Within r2SCAN+U and HSE06, BaFe4Sb2O12 (I4/m) is found to have a static ε_r of 18.